Simulation summary

Si(100) covered by LiBr(100), coincidence cell 2 / r²SCAN+rVV10 with HSE06 band edges / valence band lineup (film measured from the substrate): -2.92 eV / conduction band lineup (film measured from the substrate): 2.10 eV
TiSnSe2 [R-3m] / DFT (r2SCAN) / interband imaginary permittivity ε″ at 0.5 eV: 70 / interband imaginary permittivity ε″ at 0.75 eV: 27 / interband imaginary permittivity ε″ at 1 eV: 16 / interband imaginary permittivity ε″ at 1.25 eV: 17 / interband imaginary permittivity ε″ at 1.5 eV: 13 / interband imaginary permittivity ε″ at 2 eV: 12
TiNb₃C₂As₂(11-20) surface [P3m1, trigonal], film thickness 8.2 Å / hybrid DFT (HSE06) / E_vac − EF: 4.10 eV
La₂AsSe [C2/c, monoclinic] / DFT (r2SCAN) / volume: 29.1 A^3/atom
CaLaAgTe₂Se [Cmcm, orthorhombic] / r²SCAN+rVV10 / upper limit of the phonon spectrum: 195 cm^-1 / highest LO phonon frequency at Γ: 195 cm^-1 / average phonon frequency: 105 cm^-1 / ΘD from the first moment of the phonon DOS: 201 K / widest gap in the phonon density of states: 0 cm^-1 / vibrational energy at 0 K: 19.5 meV atom⁻¹
TaPd₅ [Cmmm, orthorhombic] / SevenNet-l3i5 (machine-learned potential) / softest optical mode frequency at q = 0 (negative if unstable): 77.78 cm^-1
Cu₂NiSnO₄ [P2/m, monoclinic], temperature: 600 K / r²SCAN+U / lattice thermal conductivity κL in the a direction: 6.2 W m-1 K-1 / κL,b: 7.3 W m-1 K-1 / c-axis phonon thermal conductivity kph: 13 W m-1 K-1
Ba₂Nd₂Cu₂Ti₂O₁₁(101) surface [P4/mmm, tetragonal], terminated by half a layer of Nd, with CuO₂ beneath / DFT (r2SCAN) (remark: 4f levels left out) / average surface stress (fxx + fyy)/2 (positive in tension): 1.5 N/m
C₂₄H₂₀Mn₃N₁₀O₁₀ [P-1, triclinic] / r²SCAN+rVV10 / O–H nearest-neighbor distance: 0.98 angstrom / C–H nearest-neighbor distance: 1.08 angstrom / distance between nearest nitrogen atoms: 1.15 angstrom / C–O nearest-neighbor distance: 1.25 angstrom / C–N nearest-neighbor distance: 1.34 angstrom / distance between nearest carbon atoms: 1.38 angstrom
Ca2Sb2O7 [Imma] / DFT (r2SCAN) / energy above the ground-state hull: 0.0 meV atom⁻¹ / cohesive energy: 5.01 eV/atom / mass density: 5.17 g/cm³ / formation enthalpy with spin-orbit coupling: -2.352 eV/atom
Al₂BAs₃ [I-4m2, tetragonal], P = 8 GPa / TASK / calculated minimum direct energy gap: 1.581 eV
Sc₄Rh₂Ir [R-3m, rhombohedral] / DFT (r2SCAN) / interband imaginary permittivity ε″ at 0.5 eV: 48 / interband imaginary permittivity ε″ at 0.75 eV: 40 / interband imaginary permittivity ε″ at 1 eV: 29 / interband imaginary permittivity ε″ at 1.25 eV: 31 / interband imaginary permittivity ε″ at 1.5 eV: 29 / interband imaginary permittivity ε″ at 2 eV: 16
FrCeZnSe3 [Cmcm] / r²SCAN+rVV10 / electron density-of-states effective mass: 9.3 mₑ / effective density of states in the conduction band at 300 K: 7.1e+20 per cm³ / energy difference from the first conduction band to the next with the same spin: 0.00 eV / hole DOS effective mass: 29 mₑ / effective density of states at the valence band edge at 300 K: 3.8e+21 per cm³ / energy offset ΔE to the next same-spin valence band: 0.00 eV
TiPtP [P-62m] / DFT (r2SCAN) / absolute local spin moment on Ti including SOC: 0.17 μ_B / net spin moment μS from a spin-orbit calculation: 0.23 μB per formula unit
Y₃Cu₃Sb₄ [I-43d, cubic], praseodymium substitutional on yttrium, growth conditions most conducive to defect formation / r²SCAN with HSE06 band edges / energy of formation for net charge 0 with the electron chemical potential at the VBM: 0.22 eV
SrPtWO₆ [P312, trigonal] / DFT (r2SCAN) / highest LO frequency of the IR-active modes: 705 cm^-1